HSE06 hybrid DFT run on monoclinic HfO2, N substitutional on O neighboring a Ba substitutional on Hf finished: metastable ε(+/2+) − E_v = 2.03 eV, metastable E_c − ε(+/2+) = 3.66 eV, metastable ε(2-/-) − E_v = 3.49 eV, metastable E_c − ε(2-/-) = 2.20 eV, metastable ε(3-/2-) − E_v = 2.80 eV, metastable E_c − ε(3-/2-) = 2.88 eV
HSE06 hybrid DFT run on monoclinic O2Zr, Mg substitutional on Zr neighboring a Hf substitutional on Zr finished: metastable ε(-/0) − E_v = 1.69 eV, metastable E_c − ε(-/0) = 3.52 eV, metastable ε(2-/-) − E_v = 0.99 eV, metastable E_c − ε(2-/-) = 4.21 eV